formula, space group, functional, result
Co15CrSc8, R-3m, r2SCAN, "unit-cell volume (hexagonal axes, 72 atoms) 999.4 Å³"
AlFe3Mn4, P4/mmm, r2SCAN, unit-cell volume (Z = 1) 103.8 Å³
skutterudite EuRu4Sb12, -, r²SCANh, unit-cell volume (34 atoms) 806.1 Å³
AsBaIZn, R-3m, r²SCAN+D3(BJ), "unit-cell volume (hexagonal axes, 24 atoms) 774.9 Å³"
HfSn3Se8, R-3m, MACE-MPA-0 (machine-learned potential), "unit-cell volume (hexagonal axes, 36 atoms) 1012 Å³"
ferric orthophosphate, C2, r²SCAN+U, unit-cell volume (Z = 4) 293.0 Å³
KNaMgTe2, P-1, PBE, unit-cell volume (Z = 2) 357.2 Å³; volume per atom 35.72 Å³
Ca12O32V7W, P1, PBE0, unit-cell volume 669.8 Å³; number of formula units Z 1
N3PSi, Cc, HSE06, unit-cell volume 224.2 Å³; number of formula units Z 4; volume per atom 11.21 Å³
zincblende Si0.5Ge0.5, -, PBEsol, unit-cell volume (8 atoms) 169.9 Å³; volume per atom 21.24 Å³
YbRh6As4, P-6m2, r2SCAN, unit-cell volume (Z = 1) 170.4 Å³
MoS3SeV, P1, rVV10, unit-cell volume 112.2 Å³; number of atoms in the cell 6; volume per atom 18.70 Å³
BMnO5Sb, P3121, PBE+U, unit-cell volume (Z = 3) 290.2 Å³
Cu2RbS4V, Ama2, r²SCAN+rVV10, unit-cell volume 708.5 Å³; number of atoms in the cell 32; volume per atom 22.14 Å³
In2S3, R-3m, PET-OMat-S+D3(BJ) (machine-learned potential), "unit-cell volume (hexagonal axes, 15 atoms) 332.2 Å³"
F6GaSc, R-3, PBEsol, unit-cell volume (hexagonal axes) 334.0 Å³; number of formula units Z 3